Compound; Symmetry; Theory; Largest local d moment surviving at long times in the paramagnet [μ_B]; max. instantaneous d moment [μ_B]
SnNiLuLi; F-43m; PBEsol+DMFT; 0.000; 0.982